Formula	Symmetry	Method	Result
CsKGeSe2S	C2/m	r2SCAN+rVV10	m_e*[010] 0.74 m_e; electron effective mass at 19° from the normal to the ab plane 0.75 m_e; effective mass of electrons at an angle of 19° to the crystallographic a axis 2.5 m_e
rhombohedral Lu2S3	R-3c, no. 167	r²SCAN	m_e* in the ab plane 0.78 m_e; electron m* (∥ c) 2.1 m_e
monoclinic RbBiGeO4	P2_1/m, no. 11	r²SCAN	electron effective mass along the a axis 0.72 m_e; m_e*[010] 1.2 m_e; effective electron mass along c* 47 m_e
orthorhombic PbNi(SeO3)2	Cmc2_1, no. 36	r2SCAN+U	m_e*[010] 4.5 m_e; electron effective mass along the a axis 4.8 m_e; electron m* (∥ c) 5.5 m_e